Calculations on tetragonal AgPdBaGe$_{2}$ [I$\bar{4}$m2] with r²SCAN yield an unscreened Drude ħω_p of 4.88 eV, a minimum Drude plasma frequency over polarization directions of 4.37 eV, an energy of the lowest plasmon mode of 11.59 eV, a plasmonic figure of merit −ε′/ε″ at 633 nm of 0.16, an opaque-surface solar absorptance α$_{sol}$ of 46 % and a visible transmittance T$_{vis}$ at a film thickness of 10 nm of 44 %. With r²SCAN, we obtain for monoclinic IrRh$_{5}$B$_{4}$ [C2/m] a Rh-4d N(E$_{F}$) per eV per Rh atom of 0.72, an Ir-5d N(E$_{F}$) per eV per Ir atom of 0.50 and a B-2p N(E$_{F}$) per eV per B atom of 0.082. With r²SCAN, we obtain for rhombohedral TaNaB$_{3}$ [R$\bar{3}$m] a volume per atom of 12 Å^3/atom. Calculations on orthorhombic Sn$_{4}$CaSe$_{5}$ [Immm] with r2SCAN+rVV10 shifted to the HSE06 gap yield a calculated onset–gap separation (E$_{onset}$ − E$_{gap}$) of 0.27 eV, a photon energy at which the direct absorption coefficient reaches 10 μm⁻¹ of 1.26 eV, a coefficient of direct absorption for 589 nm light of 60 per μm and a photovoltaic efficiency limit of a 0.5 μm film from direct optical transitions of 4.2 %.